DFT results

compound, symmetry, system, theory, remark, result
Co3InSn5, C2/m, -, r2SCAN, -, plasma frequency 3.27 eV; square root of the mean-square Fermi velocity 7.49 ×10⁵ m/s; ρλ 36.3 ×10⁻¹⁶ Ω m²; min. plasma freq. 2.88 eV; plasma frequency along the direction where it is highest 3.90 eV; resistivity–mean free path product along the best axis 26.2 ×10⁻¹⁶ Ω m²
Sc4PdGaAl2, "R-3m, #166", -, r2SCAN, -, shortest Sc–Al bond length 2.87 Å; shortest Sc–Pd bond length 2.90 Å; shortest Sc–Ga bond length 2.91 Å
"fcc Cu(111)/hexagonal BN(0001), fit 2", -, -, r2SCAN+rVV10 with HSE06 band edges, this method failed a lab check: a barrier's change between two metals on one substrate, n-type SBH 2.92 eV; p-type SBH 2.60 eV
Ca3Ni2Ga2, "Pbcm, #57", -, r2SCAN, -, formation energy from the elements -0.41 eV atom⁻¹
Pb3ZrTi2O9, "Pmm2, #25", "Tl_Pb, Wyckoff position 2g (0, 0.33, 0.0)", HSE06, -, (+/-) level relative to the valence band maximum 0.72 eV; (+/-) level's depth below the conduction band minimum 2.67 eV
FeIr2, "I4/mmm, #139", -, r2SCAN, -, maximum integrated spin magnetization within an atomic sphere 3.00 Bohr magnetons
MnFe6Al3, "P21/m, #11", -, r2SCAN, -, magnetization 1.65 T; spin polarization P at the Fermi energy -21 %
AgIn3P2Se2, "P-4m2, #115", -, r2SCAN, -, rms displacement of In along one axis at 0 K 4.2 pm; rms displacement of In along one axis at 300 K 11.1 pm